{"formula": "C13H17NO4", "sg": "P-1", "xc": "r²SCAN+rVV10 shifted to the HSE06 gap", "onset of direct absorption at 1 per μm [eV]": 5.40, "calculated onset above band gap [eV]": 0.07, "onset of direct absorption at 10 per μm [eV]": 5.42, "direct absorption at 589 nm [per μm]": 0.00, "efficiency of an ideal solar cell 0.5 μm thick by direct absorption [%]": 0.0}
{"formula": "Ti4FeCo", "sg": "P4/mmm", "xc": "r²SCAN", "permittivity at 633 nm (ε1)": 2.7, "permittivity at 633 nm (ε2)": 26}